DFT results

K2BaSrBr6 (space group P2_1/c)
functional: r²SCAN+rVV10
E_hull: 58 meV atom⁻¹
cohesive energy of the solid: 3.73 eV atom⁻¹
density: 3.48 g cm⁻³